Computed values

Y2Rh5Al2Sn (space group P4/mbm) by r2SCAN meta-GGA -> Y 4d contribution to N(EF) in states per eV per Y atom 0.093, Rh 4d contribution to N(EF) in states per eV per Rh atom 0.16, Al 3p contribution to N(EF) in states per eV per Al atom 0.082, Sn 5s contribution to N(EF) in states per eV per Sn atom 0.040, Sn 5p contribution to N(EF) in states per eV per Sn atom 0.14
SnNbF6 (space group C2/m) by r2SCAN meta-GGA -> paramagnetic Curie temperature θp 1.5 K
NiIr5 (space group Amm2) by r2SCAN meta-GGA -> formation enthalpy 0.08 eV/atom
SbP5 (space group Cm) by r2SCAN and r2SCAN+rVV10 -> maximum Pockels coefficient r_max 19.6 pm/V, maximum electro-optic figure of merit n³r 736 pm/V, maximum electro-optic figure of merit n³r/ε (ε along the field) 61.3 pm/V
Ti3Ni2 (space group Pmmm) by r2SCAN meta-GGA -> density of states at the Fermi energy 0.97 per eV per atom
CdAlAsO (space group Pca21) by PBEsol0 -> calculated band-gap energy 1.75 eV
Ta9Cu (space group Cmmm) by r2SCAN-L -> density of states within about 0.2 eV of the Fermi energy 1.259 states/eV per atom
Mg8Au2Ge (space group Immm) by r2SCAN meta-GGA -> density of states at the Fermi energy 0.29 per eV per atom
SrCaLaBiO6 (space group P21) by r2SCAN+rVV10 -> mean atomic volume 14.7 Å³/atom
BaSrCo4P8 (space group P4/mmm), +3% biaxial strain in the (001) plane by optB86b-vdW (remark: doubtful) -> strain energy per atom 18.26 meV per atom
KIrS2 (space group R3m) by evGW@r2SCAN -> calculated smallest direct gap 2.426 eV
Cu2O3 (dicopper trioxide) (space group Ia-3) by r2SCAN meta-GGA -> electric field gradient Vzz at O -8.07 ×10²¹ V/m², EFG asymmetry (O) 0.60, magnitude of the O quadrupole coupling constant 5.00 MHz, highest-frequency O NQR line 1.41 MHz